First-principles data

We ran DFT (r2SCAN) on HfTiInN (P-3m1) and found that its shear modulus is 100 GPa and its Young's modulus is 246 GPa.